## Ti3C [#187]
DFT-r2SCAN results
cell volume V (16 atoms): 228.5 Å³
volume per atom: 14.28 Å³

## MoTaSe [#129]
r2SCAN+rVV10 results
cell volume V (Z = 2): 110.0 Å³

## Sr4SbAsI2 [#10]
r2SCAN+rVV10 results
cell volume V (8 atoms): 299.0 Å³

## Bi2O2Te [#139]
SevenNet-0 (machine-learned potential) results
cell volume V: 207.6 Å³
number of formula units Z: 2

## RhTaNb2 [#123]
MS1 results
cell volume V: 66.94 Å³
number of atoms in the cell: 4

## BeLa2O4 [#14]
HSEsol results
cell volume V: 345.5 Å³
number of atoms in the cell: 28

## UScO4 [#14]
DFT-r2SCAN results
cell volume V (12 atoms): 163.6 Å³

## Li2Ca2ZnGeAs4 [C2/m]
DFT-r2SCAN results
cell volume V (40 atoms): 843.6 Å³

## AuLa2O2 [#139]
DFT-r2SCAN results
cell volume V: 212.4 Å³
number of atoms in the cell: 10
volume per atom: 21.24 Å³

## SnSiO4 [#65]
DFT (LDA) results
cell volume V: 116.2 Å³
number of atoms in the cell: 12
volume per atom: 9.680 Å³

## ZrHf3Cl8 [#160]
BEEF-vdW results
cell volume V (hexagonal axes): 803.3 Å³
number of formula units Z: 3

## NbTa6SbN8O8 [#1]
DFT-PBE results
cell volume V (Z = 1): 331.3 Å³